A Li substitutional on Sr (LiSr) in SrGaAlS4 [P4/nbm] was studied in r2SCAN with HSE06 band edges (remark: further charges may be stable), where its emission FWHM at room temperature for electron capture in charge state 0 equals 0.44 eV.
Within diffusion Monte Carlo on cohesion (with LDA's fixed nodes, against r2SCAN), Na4Mg(SCN)6 [P-31c] is found to have a DMC correction to E_coh of -0.07 eV atom⁻¹.
CsPbGaCl6 [P312] was studied in hybrid DFT (HSE06), where its theoretical energy gap equals 4.58 eV.
Within DFT (r2SCAN), Mg2NbPt9 [P4/mmm] is found to have a minimum Mg–Pt interatomic distance of 2.75 Å, a minimum Nb–Pt interatomic distance of 2.77 Å and a Pt–Pt nearest-neighbor distance of 2.77 Å.
Within DFT (r2SCAN), Y2UN3 [Immm] is found to have a total magnetic moment per atom of 0.00 Bohr magnetons per atom.
Within DFT (r2SCAN), CaLa3Ni8 [R3m] is found to have a free-carrier plasma energy without interband screening of 2.64 eV, a lowest plasmon energy ħω_pl of 11.15 eV, a plasmonic figure of merit −ε′/ε″ at 633 nm of 0.01, a solar absorptivity of the opaque material of 40 %, a T_lum (film thickness 10 nm) of 22 % and a width of the photon-energy range with hyperbolic dispersion of 0.00 eV.
Within PET-MAD-S 1.6 (machine-learned potential), SrLaAg2P2 [P-3m1] (remark: without LO-TO splitting) is found to have an ω_max(Γ) of 234 cm^-1.
Within DFT (r2SCAN), TiPd6Au [P4/mmm] is found to have an average volume per atom of 15.2 Å^3/atom.